the Al0.7Si0.3O1.2N0.3/monolayer WSe2 insulator-semiconductor interface was studied in dielectric-dependent PBE0 (remark: a learned potential made the glass; this method failed its lab check), where its theoretical insulator gap equals 6.467 eV.
the Ge0.9Al0.1O1.67N0.19/Si insulator-semiconductor interface was studied in dielectric-dependent PBE0 (remark: a learned potential made the glass; this method failed its lab check), where its theoretical insulator gap equals 5.764 eV.
the Al0.8Ta0.2O1.7/monolayer WS2 insulator-semiconductor interface was studied in dielectric-dependent PBE0 (remark: a learned potential made the glass; this method failed its lab check), where its theoretical insulator gap equals 7.095 eV.
Within dielectric-dependent PBE0, the SixZr1−xO2 (x = 0.8)/4H-SiC insulator-semiconductor interface (remark: a learned potential made the glass) is found to have a theoretical insulator gap of 8.981 eV.